DFT results

Compound	Space group	System	Theory	Result	experiment
Co4AlGe3	R3	-	r²SCAN	energy above hull (E_hull) 54 meV atom⁻¹; cohesive energy E_c 4.43 eV/atom; density of states at the Fermi level 0.20 per eV per atom; bare Sommerfeld coefficient 3.84 mJ/(mol K²); crystallographic density D_x 8.22 g cm⁻³	-
LaAuGe	P63mc	element: Au	r2SCAN, harmonic, at constant volume	harmonic heat capacity at 298 K by r2SCAN 72.9 J/(mol K)	-
NiWO4	P2/c	-	r2SCAN+U	C_V at 50 K 13.2 J/(mol K); C_V at 100 K 42.0 J/(mol K); C_V at 200 K 85.2 J/(mol K); C_V at 298 K 109.8 J/(mol K); C_V at 600 K 136.2 J/(mol K); C_V at 1000 K 144.6 J/(mol K)	heat capacity 29.1 cal/(mol K)
SmAgO2	R-3m	-	r2SCAN, harmonic, at constant volume	harmonic heat capacity at 298 K by r2SCAN 84.4 J/(mol K)	-
MgPdIn	I4mm	-	r²SCAN	energy above hull (E_hull) 16 meV atom⁻¹; cohesive energy E_c 3.27 eV/atom; density of states at the Fermi level 0.27 per eV per atom; bare Sommerfeld coefficient 1.92 mJ/(mol K²); crystallographic density D_x 7.54 g cm⁻³	-
Li4Al3Ge3O12Cl	P-43n	-	r²SCAN	entropy of lattice vibrations at 50 K 23 J/(mol K); entropy of lattice vibrations at 100 K 92 J/(mol K); entropy of lattice vibrations at 200 K 248 J/(mol K); entropy of lattice vibrations at 298 K 391 J/(mol K); entropy of lattice vibrations at 600 K 715 J/(mol K); entropy of lattice vibrations at 1000 K 989 J/(mol K)	-
CaRhSn	Pnma	-	r²SCAN	energy above hull (E_hull) 26 meV atom⁻¹; cohesive energy E_c 4.32 eV/atom; density of states at the Fermi level 0.58 per eV per atom; bare Sommerfeld coefficient 4.08 mJ/(mol K²); crystallographic density D_x 6.66 g cm⁻³; ΔE_f with SOC -0.722 eV/atom	-
CoNi2Cu2	P-3m1	-	PBEsol+DMFT	electronic specific-heat coefficient γ 50.25 mJ/(mol K²)	-
MgHfAgB3	P-3m1	element: Ag	r2SCAN, harmonic, at constant volume	harmonic heat capacity at 298 K by r2SCAN 106.8 J/(mol K)	-
Pd-substituted CuSn (2 of 10 Cu sites)	-	-	r²SCAN	(V_compound − V_elements)/V_elements -4.77 %; heat of formation -0.160 eV/atom; E(compound) − E(competing phases) -0.0025 eV/atom	-
MnCu2Zn6	C2/m	-	r²SCAN	energy above hull (E_hull) 64 meV atom⁻¹; cohesive energy E_c 2.26 eV/atom; density of states at the Fermi level 0.32 per eV per atom; bare Sommerfeld coefficient 6.75 mJ/(mol K²); crystallographic density D_x 7.93 g cm⁻³	-
C16 Zr2Ni	I4/mcm	-	r2SCAN, harmonic	ratio of upper to lower edge energy of the lowest-energy phonon gap with the r2SCAN meta-GGA (taken as 1 if gapless) 1; phonon zero-point energy computed with the r2SCAN functional 26.6 meV atom⁻¹; DFT (r2SCAN) vibrational entropy at T = 298 K 108.6 J/(mol K)	-
TiW2	I4/mmm	-	r²SCAN	energy above hull (E_hull) 43 meV atom⁻¹; cohesive energy E_c 6.90 eV/atom; density of states at the Fermi level 0.97 per eV per atom; bare Sommerfeld coefficient 6.84 mJ/(mol K²); crystallographic density D_x 14.44 g cm⁻³; ΔE_f with SOC -0.015 eV/atom	-
AgGaAl4S8	F-43m	-	r2SCAN, harmonic, at constant volume	harmonic heat capacity at 298 K by r2SCAN 304 J/(mol K)	-
PdZn	-	-	r²SCAN	(V_compound − V_elements)/V_elements -5.14 %; heat of formation -116.2 kJ/mol; E(compound) − E(competing phases) -46 kJ/mol	-
Sr2Cu(PO4)2	C2/m	-	r²SCAN	entropy of lattice vibrations at 50 K 20 J/(mol K); entropy of lattice vibrations at 100 K 72 J/(mol K); entropy of lattice vibrations at 200 K 170 J/(mol K); entropy of lattice vibrations at 298 K 252 J/(mol K); entropy of lattice vibrations at 600 K 432 J/(mol K); entropy of lattice vibrations at 1000 K 584 J/(mol K)	-
Cr3Ge	Fm-3m	-0.5% biaxial strain in the (111) plane	PBEsol+DMFT	electronic specific-heat coefficient γ 15.904 mJ/(mol K²)	-
Mg3Ag7In2	I4/mmm	-	r²SCAN	energy above hull (E_hull) 1 meV atom⁻¹; cohesive energy E_c 2.65 eV/atom; density of states at the Fermi level 0.25 per eV per atom; bare Sommerfeld coefficient 7.0 mJ/(mol K²); crystallographic density D_x 7.98 g cm⁻³	-
NiRu3Rh2	P-1	-	r²SCAN	energy above hull (E_hull) 70 meV atom⁻¹; cohesive energy E_c 5.67 eV/atom; density of states at the Fermi level 1.10 per eV per atom; bare Sommerfeld coefficient 15.54 mJ/(mol K²); crystallographic density D_x 11.96 g cm⁻³	-
Zr12PdZn3	P4/mmm	-	r²SCAN	energy above hull (E_hull) 82 meV atom⁻¹; cohesive energy E_c 4.93 eV/atom; density of states at the Fermi level 0.95 per eV per atom; bare Sommerfeld coefficient 35.8 mJ/(mol K²); crystallographic density D_x 7.09 g cm⁻³	-
Cr4ZnC2P	P-6m2	-	r²SCAN	energy above hull (E_hull) 93 meV atom⁻¹; cohesive energy E_c 4.34 eV/atom; density of states at the Fermi level 0.61 per eV per atom; bare Sommerfeld coefficient 11.44 mJ/(mol K²); crystallographic density D_x 5.91 g cm⁻³	-
BaBi2O6	P-31m	-	r²SCAN	C_V at 50 K 46.8 J/(mol K); C_V at 100 K 90.9 J/(mol K); C_V at 200 K 149.4 J/(mol K); C_V at 298 K 180.9 J/(mol K); C_V at 600 K 211.5 J/(mol K); C_V at 1000 K 219.6 J/(mol K)	-
Pt12Sn3Bi	P4/mmm	-	r²SCAN	energy above hull (E_hull) 49 meV atom⁻¹; cohesive energy E_c 5.29 eV/atom; density of states at the Fermi level 0.27 per eV per atom; bare Sommerfeld coefficient 10.4 mJ/(mol K²); crystallographic density D_x 18.12 g cm⁻³; ΔE_f with SOC -0.223 eV/atom	-
KNaMnO2	Cccm	-	r2SCAN+U	entropy of lattice vibrations at 50 K 12.0 J/(mol K); entropy of lattice vibrations at 100 K 40.5 J/(mol K); entropy of lattice vibrations at 200 K 94.5 J/(mol K); entropy of lattice vibrations at 298 K 135.5 J/(mol K); entropy of lattice vibrations at 600 K 216.5 J/(mol K); entropy of lattice vibrations at 1000 K 278.5 J/(mol K)	-